First-principles data

[DFT-r2SCAN] Ti2CrSn4 (space group C2/c): theoretical band gap = 0.00 eV
[DFT-r2SCAN] CuAl2-type Fe2B: theoretical band gap = 0.00 eV [experiment: band gap 0 eV (a metal, no gap)]